Zr2Ru2IrRh3 (space group Fmmm, #69) by MACE-MPA-0 (machine-learned potential) => volume of the unit cell (Z = 4) 502.8 Å³, volume per atom 15.71 Å³
CsCaAt3 (space group P63/mmc, #194) by AM05+SOC => volume of the conventional unit cell 513.5 Å³, number of formula units Z 2, volume per atom 51.35 Å³
boron nitride (space group P42/mnm, #136) by HSE06 => unit cell volume 48.78 Å³, number of atoms in the cell 8
PdInNiSn2 (space group P3m1, #156) by r2SCAN => unit cell volume (Z = 1) 97.62 Å³, volume per atom 19.52 Å³
IrGaGe (space group F-43m, #216) by vdW-DF3-opt2 => cell volume 208.5 Å³, number of atoms in the cell 12
GaInSe3 (space group Cmc21, #36) by rev-vdW-DF2 => unit cell volume 520.9 Å³, number of formula units Z 4
Ni3SnSe4 (space group C2, #5) by r2SCAN => cell volume 341.1 Å³, number of formula units Z 2
Ti6HfAl (space group P-6m2) by LDA => cell volume V 133.2 Å³, number of formula units Z 1
TiVWMo (space group F-43m, #216) by r2SCAN => unit-cell volume (16 atoms) 246.1 Å³
Ca2C2At (space group C2/c, #15) by r2SCAN => conventional cell volume (20 atoms) 468.0 Å³
Na2CrOsO6 (space group Fm-3m, #225) by r2SCAN => unit cell volume (Z = 4) 431.6 Å³, volume per atom 10.79 Å³
lanthanum nickel manganite (space group P-1, #2) by PBE0 => volume of the unit cell (30 atoms) 365.4 Å³, volume per atom 12.18 Å³
BaCaTi2O6 (space group P4/mmm, #123) by PET-MAD-S 1.6+D3(BJ) (machine-learned potential) => conventional cell volume 119.4 Å³, number of formula units Z 1, volume per atom 11.94 Å³
Cs3Mn4P3Cl2 (space group P4/mmm, #123) by r2SCAN => unit cell volume (12 atoms) 313.2 Å³
K4SrSe2F2 (space group P4/mmm, #123) by PET-MAD-S 1.6+D3(BJ) (machine-learned potential) => conventional cell volume 311.5 Å³, number of formula units Z 1, volume per atom 34.62 Å³
Mg3CdZn2Se6 (space group P1, #1) by vdW-DF2 => unit cell volume 332.9 Å³, number of formula units Z 1
TiTaSe4 (space group P2/m, #10) by r2SCAN+D4 => cell volume 134.7 Å³, number of formula units Z 1, volume per atom 22.45 Å³
Sc2PdAu (space group P4/mmm) by r2SCAN => volume of the conventional unit cell (16 atoms) 299.4 Å³
Ga4PAs2N (space group Amm2, #38) by PET-OMAD-S (machine-learned potential) => volume of the unit cell (16 atoms) 302.2 Å³
TiNi8Ga3 (space group P2/m, #10) by r2SCAN => unit cell volume (Z = 1) 137.5 Å³
Pt3Ag (space group Cmmm, #65) by EAM (force field) => unit cell volume 120.4 Å³, number of formula units Z 2
NaLaPdO3 (space group C2/m) by HSE06 => cell volume V 343.0 Å³, number of formula units Z 4
La2ZnIrO6 (space group P21/c, #14) by PBEsol => unit cell volume (20 atoms) 247.7 Å³, volume per atom 12.39 Å³
Hf6ZnC4 (space group Cmcm, #63) by r2SCAN => volume of the conventional unit cell 637.6 Å³, number of atoms in the cell 44, volume per atom 14.49 Å³